With a learned potential, quasi-harmonic to first order, at constant pressure, on a structure that the potential relaxed and DFT didn't, we obtain for defect chalcopyrite CdIn2Te4 (I-4) a molar heat capacity Cp at 300 K using a machine-learning force field of 170.8 J/(mol K). With a learned potential, quasi-harmonic to first order, at constant pressure, on a structure that the potential relaxed and DFT didn't, we obtain for MnMo2O7 (R-3) a molar heat capacity Cp at 300 K using a machine-learning force field of 187 J/(mol K). With a learned potential, quasi-harmonic to first order, at constant pressure, on a structure that the potential relaxed and DFT didn't, we obtain for Cu2Li3O6Sb (C2/c, No. 15) a molar heat capacity Cp at 300 K using a machine-learning force field of 235 J/(mol K). With PET-OMAD, quasi-harmonic to first order, at constant pressure (on a structure that the potential relaxed and DFT didn't), we obtain for α-NbPt3 a molar heat capacity Cp at 300 K using a machine-learning force field of 98.8 J/(mol K). With a learned potential, quasi-harmonic to first order, at constant pressure, on a structure that the potential relaxed and DFT didn't, we obtain for BaMg2Sb2 (P-3m1, No. 164) a molar heat capacity Cp at 300 K using a machine-learning force field of 120.5 J/(mol K). With a learned potential, quasi-harmonic to first order, at constant pressure, on a structure that the potential relaxed and DFT didn't, we obtain for GeTiY (P4/nmm, No. 129) a molar heat capacity Cp at 300 K using a machine-learning force field of 71.1 J/(mol K). With a learned potential, quasi-harmonic to first order, at constant pressure, on a structure that the potential relaxed and DFT didn't, we obtain for AgCaSb (F-43m, No. 216) a molar heat capacity Cp at 300 K using a machine-learning force field of 74.1 J/(mol K). With PET-OMAD, quasi-harmonic to first order, at constant pressure (on a structure that the potential relaxed and DFT didn't), we obtain for ZrTe (P-6m2) a molar heat capacity Cp at 300 K using a machine-learning force field of 48.2 J/(mol K). Calculations on Bi2Dy2LiRh2 (P-4m2, No. 115) with a learned potential, quasi-harmonic to first order, at constant pressure, on a structure that the potential relaxed and DFT didn't yield a molar heat capacity Cp at 300 K using a machine-learning force field of 170.8 J/(mol K). With a learned potential, quasi-harmonic to first order, at constant pressure, on a structure that the potential relaxed and DFT didn't, we obtain for P4YZr3 (Pm-3m, No. 221) a molar heat capacity Cp at 300 K using a machine-learning force field of 180.0 J/(mol K). Calculations on CaAgBi (Pnma) with a learned potential, quasi-harmonic to first order, at constant pressure, on a structure that the potential relaxed and DFT didn't yield a molar heat capacity Cp at 300 K using a machine-learning force field of 75.6 J/(mol K). With a learned potential, quasi-harmonic to first order, at constant pressure, on a structure that the potential relaxed and DFT didn't, we obtain for Ba2Pb (Pnma) a molar heat capacity Cp at 300 K using a machine-learning force field of 75.0 J/(mol K). With PET-OMat, quasi-harmonic to first order, at constant pressure (on a structure that the potential relaxed and DFT didn't), we obtain for DyWN2 (C2/m) a molar heat capacity Cp at 300 K using a machine-learning force field of 78.8 J/(mol K). Calculations on Ge2LaRu2 (I4/mmm, No. 139) with PET-OMat, quasi-harmonic to first order, at constant pressure (on a structure that the potential relaxed and DFT didn't) yield a molar heat capacity Cp at 300 K using a machine-learning force field of 119.0 J/(mol K). With PET-OMat, quasi-harmonic to first order, at constant pressure, on a structure that the potential relaxed and DFT didn't, we obtain for AsPa7 (Fm-3m, No. 225) a molar heat capacity Cp at 300 K using a machine-learning force field of 196.0 J/(mol K). With PET-OMat, quasi-harmonic to first order, at constant pressure (on a structure that the potential relaxed and DFT didn't), we obtain for CuKMn2O6 (Cmcm, No. 63) a molar heat capacity Cp at 300 K using a machine-learning force field of 195 J/(mol K). With a learned potential, quasi-harmonic to first order, at constant pressure, on a structure that the potential relaxed and DFT didn't, we obtain for InPd2Tb2 (Immm, No. 71) a molar heat capacity Cp at 300 K using a machine-learning force field of 124.5 J/(mol K). Calculations on P2Ti (Pnma, No. 62) with a learned potential, quasi-harmonic to first order, at constant pressure, on a structure that the potential relaxed and DFT didn't yield a molar heat capacity Cp at 300 K using a machine-learning force field of 64.8 J/(mol K). Calculations on AlNaS2 (R-3m, No. 166) with a learned potential, quasi-harmonic to first order, at constant pressure, on a structure that the potential relaxed and DFT didn't yield a molar heat capacity Cp at 300 K using a machine-learning force field of 90.4 J/(mol K). Calculations on BaPt4Sb12 (Im-3, No. 204) with a learned potential, quasi-harmonic to first order, at constant pressure, on a structure that the potential relaxed and DFT didn't yield a molar heat capacity Cp at 300 K using a machine-learning force field of 416 J/(mol K). With PET-OMAD, quasi-harmonic to first order, at constant pressure (on a structure that the potential relaxed and DFT didn't), we obtain for O12SiTa4 (I-4, No. 82) a molar heat capacity Cp at 300 K using a machine-learning force field of 309 J/(mol K). With a learned potential, quasi-harmonic to first order, at constant pressure, on a structure that the potential relaxed and DFT didn't, we obtain for AsLaNNi (P4/nmm, No. 129) a molar heat capacity Cp at 300 K using a machine-learning force field of 90.0 J/(mol K). With PET-OMat, quasi-harmonic to first order, at constant pressure (on a structure that the potential relaxed and DFT didn't), we obtain for FeO4Pa (I41/amd, No. 141) a molar heat capacity Cp at 300 K using a machine-learning force field of 121.2 J/(mol K). With a learned potential, quasi-harmonic to first order, at constant pressure, on a structure that the potential relaxed and DFT didn't, we obtain for LuRhPdGe2 (I-4m2) a molar heat capacity Cp at 300 K using a machine-learning force field of 121.0 J/(mol K). With a learned potential, quasi-harmonic to first order, at constant pressure, on a structure that the potential relaxed and DFT didn't, we obtain for Al2La5Ru3 (I213, No. 199) a molar heat capacity Cp at 300 K using a machine-learning force field of 242 J/(mol K). Calculations on LuN5U4 (I4/mmm, No. 139) with PET-OMat, quasi-harmonic to first order, at constant pressure (on a structure that the potential relaxed and DFT didn't) yield a molar heat capacity Cp at 300 K using a machine-learning force field of 217 J/(mol K). With a learned potential, quasi-harmonic to first order, at constant pressure, on a structure that the potential relaxed and DFT didn't, we obtain for Ga2Sc (Imma, No. 74) a molar heat capacity Cp at 300 K using a machine-learning force field of 72.6 J/(mol K). With a learned potential, quasi-harmonic to first order, at constant pressure, on a structure that the potential relaxed and DFT didn't, we obtain for HgKP (P63/mmc, No. 194) a molar heat capacity Cp at 300 K using a machine-learning force field of 73.2 J/(mol K). With a learned potential, quasi-harmonic to first order, at constant pressure, on a structure that the potential relaxed and DFT didn't, we obtain for GaNiPd2Zn4 (I4/mcm, No. 140) a molar heat capacity Cp at 300 K using a machine-learning force field of 196.0 J/(mol K). With PET-OMAD, quasi-harmonic to first order, at constant pressure (on a structure that the potential relaxed and DFT didn't), we obtain for CdK2S4Sn (P2/m, No. 10) a molar heat capacity Cp at 300 K using a machine-learning force field of 193.6 J/(mol K). With PET-OMAD, quasi-harmonic to first order, at constant pressure (on a structure that the potential relaxed and DFT didn't), we obtain for As2BeSi2 (I41/amd, No. 141) a molar heat capacity Cp at 300 K using a machine-learning force field of 102.5 J/(mol K). Calculations on B8BeLu2Ni (Amm2, No. 38) with PET-OMat, quasi-harmonic to first order, at constant pressure, on a structure that the potential relaxed and DFT didn't yield a molar heat capacity Cp at 300 K using a machine-learning force field of 199 J/(mol K).